* beta-chromic phosphate (Cmcm), neutral chromium-site vacancy ($\mathrm{V_{Cr}}$), μ_Cr at the Cr-rich limit: r2SCAN+U formation energy 9.28 eV